Computed values

Ba5Ag2Bi (I4/mcm) by r2SCAN → volume dependence of the magnetic moment, ∂ln m/∂ln V 0.00, modulus of hydrostatic compression 20.2 GPa